Computed values

ZnTe(110)–IrO2 interface | r2SCAN with HSE06 band edges (remark: this method failed a lab check: a barrier's change between two contacts on one III–V crystal; this method failed a lab check: a barrier's change between two nitrides or other such compounds on Si or Ge) | n-type barrier height: 1.72 eV | p-type barrier height: 0.242 eV
film of MgAu(100) on Ba3SiO5(001) | r2SCAN+rVV10 with HSE06 band edges (remark: this method failed a lab check: a barrier's change between two metals on one substrate) | n-type barrier height: 1.95 eV | p-type barrier height: 2.99 eV
Ti3Pt5 on ZnTe(110) | r2SCAN with HSE06 band edges (remark: this method failed its lab check) | n-type barrier height: 0.87 eV | p-type barrier height: 1.09 eV
Fe(110)–YVO4(100) interface | r2SCAN+rVV10 with HSE06 band edges | n-type barrier height: 0.42 eV
TiPt3 on SiGe(110) | r2SCAN with HSE06 band edges (remark: this method failed its lab check) | n-type barrier height: 0.67 eV | p-type barrier height: 0.36 eV
film of Zr(10-10) on 4H SiC(11-20) | r2SCAN+rVV10 with HSE06 band edges (remark: this method failed a lab check: a barrier's change between two metals on one substrate) | n-type barrier height: 1.55 eV | p-type barrier height: 1.59 eV
BAs(001)–ZrGe interface | r2SCAN with HSE06 band edges (remark: this method failed its lab check) | n-type barrier height: 1.03 eV | p-type barrier height: 0.73 eV
β-Ga2O3(100)–ErGa3 interface | r2SCAN with HSE06 band edges (remark: this method failed its lab check; 4f levels left out) | n-type barrier height: 0.14 eV | p-type barrier height: 4.05 eV